La3Rh7Au2 in R-3m / DFT (r2SCAN) / interband part of Im ε(ω) at a photon energy of 0.5 eV: 75 / interband part of Im ε(ω) at a photon energy of 0.75 eV: 65 / interband part of Im ε(ω) at a photon energy of 1 eV: 62 / interband part of Im ε(ω) at a photon energy of 1.25 eV: 48 / interband part of Im ε(ω) at a photon energy of 1.5 eV: 38 / interband part of Im ε(ω) at a photon energy of 2 eV: 22